Within r2SCAN with HSE06 band edges, interstitial Cu in Zn3O(SO4)2 (P21/m) (remark: further charges may be stable) is found to have a number of unpaired electrons (q = +2) of 1, a number of unpaired electrons (q = +1) of 0.00 and a number of unpaired electrons (q = -1) of 0.00.
Within r²SCAN, LaTiSbO6 (P312) (at 600 K) is found to have a cubic-to-harmonic force ratio in percent at classical thermal displacements of 21, a 100 × τ_4ph⁻¹/τ_total⁻¹ for heat-carrying modes of 9 and a wave-like tunneling share of κ_L in percent of 17.
The Cu_i defect in CuNb13O33 (C2/m) was studied in DD-RSH-CAM (remark: By its imaginary polar vibration the perfect crystal would distort at 0 K, and these numbers are for the undistorted form), where its (3+/2+) defect level above the top of the valence band equals 0.06 eV and its (3+/2+) defect level below the bottom of the conduction band equals 2.96 eV.
Within r²SCAN, Hf2Co2In (Immm) is found to have a CIELAB lightness L* of 77, a CIELAB a* (+ red, − green) of 1, a colour coordinate b* of 1 and a C*_ab of 2.
Within GGA-PBEsol, BeHg3S4 (I-42m) is found to have a C13 of 58.69 GPa, a C33 of 85.22 GPa, a C44 of 31.05 GPa, a ν_VRH of 0.348, a longitudinal wave velocity of the polycrystalline aggregate of 3.762 km/s and an isotropic aggregate V_S of 1.815 km/s.
Within r²SCAN, Y2FeRu5B2 (P4/mbm) is found to have an average Bader volume of Y of 12.6 Å³, an average Bader volume of Fe of 12.1 Å³, an average Bader volume of Ru of 17.0 Å³ and an average Bader volume of B of 8.2 Å³.
Within r²SCAN, Co4Al11 (P-1) is found to have a Co 3d PDOS at E_F (states/eV/Co atom) of 0.65 and an Al 3p PDOS at E_F (states/eV/Al atom) of 0.17.
Interstitial H in BaSr2F6 (I4/mmm) (in the growth that favours it most) was studied in r2SCAN with HSE06 band edges, where its defect formation energy E^f for a mid-gap Fermi level equals 1.36 eV.
Rb2NaTiCl6 (Immm) was studied in r2SCAN+U+rVV10, where its E_hull equals 0.0 meV/atom and its crystal density equals 2.86 g/cm^3.
Fe5C2 (C2/c) was studied in r²SCAN (remark: elastically unstable), where its elastic stiffness constant C46 equals -16.1 GPa.
Y2PdPtGa4Al8 (I4/mmm) was studied in r²SCAN, where its average DOS within approximately ±0.4 eV of the Fermi level equals 0.214 states/eV per atom.
SrMn7N10 (Pc) was studied in HSE, where its calculated minimum direct band gap equals 0.45 eV.
Within r²SCAN, Sc2RuGa (P4/mmm) is found to have an interband ε_2 at 3 eV of 15 and an interband ε_2 at 5 eV of 11.
Within r2SCAN+U, VW3(PO4)6 (P1) is found to have a modulus of rigidity (G) of 39.8 GPa, an elastic modulus (E) of 97.8 GPa, a Poisson's coefficient ν of 0.23, a crystal density of 4.17 g/cm^3, a bulk modulus of 59.7 GPa and a universal anisotropy of 1.5.
Within r2SCAN+rVV10, Ba5WN5 (C2/m) is found to have a ratio of bulk to shear moduli (K/G) of 2.06, a compressional wave velocity of 3.22 km/s, a v_t of 1.75 km/s, an average sound speed v_avg of 1.95 km/s, a Debye characteristic temperature of 197 K and a lower limit of lattice thermal conductivity of 0.43 W m-1 K-1.
Within HSE06 + SOC, Pb7SnTe8 (Fm-3m) is found to have an intrinsic S at T = 300 K (DOS scattering model) of 2 μV/K, an intrinsic S at T = 600 K (DOS scattering model) of -16 μV/K and an intrinsic S at T = 900 K (DOS scattering model) of -35 μV/K.